Measurements on Ru on GaN find a Schottky barrier for electrons of 0.73 eV (n-type, Pt/Ru bilayer contact, I-V).
Task: estimate the r2SCAN+rVV10 with HSE06 band edges result for Ru(0001) on GaN(10−10) (wurtzite structure).
Answer: electron injection barrier 1.45 eV